Simulation summary

crystal & symmetry & theory & σ_abs/V for a small spherical nanoparticle in water at λ = 400–700 nm [μm²/μm³] & σ_abs/V for a small spherical nanoparticle in water at λ = 700–1350 nm [μm²/μm³] \\
\hline
MgNbRu2 & Fm-3m & DFT-r2SCAN & 7.1 & 5.0 \\